Simulation summary

According to HSE06 + SOC, p-type transport in lithium decahydrodecaborate (Li2B10H10) in P6422, No. 181 (remark: The holes are so heavy that they may hop rather than move in bands, which the calculation assumes) has a maximum power factor divided by relaxation time at 600 K of 4.8 ×10¹⁰ W/(m K² s) and a maximum power factor divided by relaxation time at 900 K of 5.5 ×10¹⁰ W/(m K² s). At the PBE0 level, O on N's site next to O on N's site in beta-Si3N4 in P63/m (remark: the host may rearrange around O_N(-1)) shows a binding energy of the complex (positive if bound) for O_{N}′ + O_{N}^• → (O_{N}-O_{N})^× of 1.25 eV. According to r2SCAN, Co17P8 in Fm-3m, No. 225 has a mean atomic volume of 11.0 Å3/atom. At the r2SCAN level, Ca2AsPO7 in Cm, No. 8 shows a Fröhlich coupling constant α for electrons of 2.78, a polaron binding energy for electrons of 177 meV, a m*_pol (electron) of 1.0 mₑ, a hole–LO-phonon Fröhlich coupling αh of 7.49 and a ⟨ħω_LO⟩ of 61 meV. According to r2SCAN+rVV10, an YbHg(100)/polar orthorhombic zirconia(100) junction (remark: this method failed a lab check: work of separation) has a separation work of 2.44 J m-2. At the r2SCAN level, MgTiIrAl in F-43m, No. 216 (remark: signs depend on the cell's orientation) shows an electro-optic coefficient r41 of -0.50 pm/V. At the HSE06 level, Ca2RuCl6 in C2/m, No. 12 shows a computed band gap Eg of 3.46 eV. According to r2SCAN, the (101) facet of SrAg2Ge2 in I4/mmm, No. 139 (a half-occupied layer of Sr termination above Ag) has a workfunction of 2.61 eV. According to r2SCAN, NiBe2B in Pnma, No. 62 has a ΔEf of -0.23 eV atom⁻¹. According to r2SCAN, Rb2ThIrO6 in Fm-3m, No. 225 has a ΔEf of -2.11 eV atom⁻¹. At the r2SCAN level, Y(SeO4)Cl in C2/m, No. 12 shows an absolute value of the nuclear quadrupole coupling constant of chlorine of 9.08 MHz and a highest-frequency Cl NQR line of 4.82 MHz. According to r2SCAN+rVV10, Cs2UAs2S6 in C2/m, No. 12 has an average Bader charge of Cs of 0.83 e, an average Bader charge of U of 2.16 e, an average Bader charge of As of 0.60 e and an average Bader charge of S of -0.84 e. According to r2SCAN+rVV10, Ba3IrPt in R-3m, No. 166 has a bulk elastic modulus of 21 GPa. According to r2SCAN with HSE06 band edges, Mg on Si's site in Cu2MgSiS4 in I-42m (remark: further charges may be stable) has a no. of unpaired electrons for defect charge 0 of 2, a no. of unpaired electrons for defect charge -1 of 1 and a no. of unpaired electrons for defect charge -2 of 0.00. According to HSE06, CsF·2H2O in Pmc21, No. 26 has a computed band gap Eg of 7.13 eV. According to HSE03, Ir3Pt in R-3m, No. 166 has an electronic density of states near the Fermi level (within about 0.2 eV) of 0.819 states/eV per atom and a Fermi velocity averaged over the Fermi surface of 6.539 10⁵ m/s. At the LDA level, MgScNO in P4/mmm (remark: doubtful: it includes the strain energy of another functional's geometry) shows a ΔEf of -2.60 eV atom⁻¹. According to HSE06 + SOC, the junction between Si1−xSnx (x = 0.125) and Ge1−xSnx (x = 0.03125), strained to Ge (001) has a barrier height for electrons going from Si0.875Sn0.125 to Ge0.96875Sn0.03125 of 0.450 eV and a computed bandgap of Ge0.96875Sn0.03125 of 0.614 eV. At the r2SCAN+rVV10 level, a titanium nitride (100)/erbium arsenide (100) junction shows a separation work of 0.930 J m-2, a minimum interfacial distance of 2.67 angstrom and a contact potential difference Φ(TiN) − Φ(ErAs) of -1.23 eV. According to r2SCAN, Fe4CoAl5 in P4/mmm has a ΔEf of -0.29 eV atom⁻¹. At the r2SCAN level, Ta6Mo5Fe in Immm shows a bulk elastic modulus of 227 GPa. According to HSE06, Mg2BeTa6O11 in P3m1, No. 156 (temperature: 300) has a c-axis κl at T = 300 K obtained by solving the BTE at the HSE06 level of 4.81 W/m-K. According to r2SCAN+rVV10, amorphous As50Sb10Sn10Te30 (remark: a learned potential made the glass) has a material density of 5.53 g cm⁻³. According to r2SCAN+U, Pb2NiWO6 in Fm-3m has a formation energy relative to the convex hull of 39 meV/atom and a D_calc of 9.94 g cm⁻³.